CaFeF5 (space group P21/c)
functional: r²SCAN+U
maximum phonon frequency: 656 cm^-1
highest LO phonon frequency at Γ: 656 cm^-1
phonon band centre: 270 cm^-1
equivalent Debye temperature for the first phonon frequency moment: 519 K
width of the widest forbidden frequency range between phonon bands: 0 cm^-1
zero-point energy correction: 50.3 meV per atom